Simulation summary

Formula; Space group; Theory; Result
orthorhombic MoCo₂; Cmcm, No. 63; r2SCAN; conventional cell volume (12 atoms) 141.1 Å³
tetragonal IrCoAl₂; P4/mmm, No. 123; MACE-MPA-0 (machine-learned potential); conventional cell volume (4 atoms) 50.76 Å³
hexagonal NbSe₂; P6₃/mmc, No. 194; r²SCAN+rVV10; "conventional cell volume (6 atoms) 132.8 Å³; volume per atom 22.13 Å³"
tetragonal GeSiC₂; P-4m2, No. 115; PBE; "conventional cell volume 45.28 Å³; number of formula units Z 1"